DFT results

Calculations on YCu2B2C (I4/mmm) with r2SCAN yield an energy above the ground-state hull of 51 meV atom⁻¹, an E_coh of 5.68 eV per atom, a density of states at the Fermi energy of 0.21 per eV per atom, a Sommerfeld parameter γ from the bare DOS at E_F of 2.94 mJ/(mol K²) and a D_calc of 6.05 g cm⁻³.
With PBEsol+DMFT, we obtain for Sc4TiN4 (I4/m) a γ_el of 8.046 mJ/(mol K²).
Calculations on Ba6ZnIn2 (P42/mnm) with r2SCAN yield an energy above the ground-state hull of 24 meV atom⁻¹, an E_coh of 2.38 eV per atom, a density of states at the Fermi energy of 0.56 per eV per atom, a Sommerfeld parameter γ from the bare DOS at E_F of 11.97 mJ/(mol K²) and a D_calc of 4.71 g cm⁻³.
Calculations on ordered Nb0.5Ta0.5Al (Cmmm) with PBEsol+DMFT yield a γ_el of 2.106 mJ/(mol K²).